Calculations on OsO2 in P42/mnm (+3% biaxial strain in the (001) plane, other dimensions held) with GGA-PBEsol (remark: doubtful) yield a resistivity ρ at 300 K of 58.7 μΩ-cm. As measured, unstrained OsO2 (P42/mnm) has a resistivity of 60 μΩ cm (single crystal, 300 K, approximate value).

With r²SCAN, we obtain for NbSiC2 in P3m1 (remark: doubtful) a resistivity ρ at 300 K of 143.6 μΩ-cm.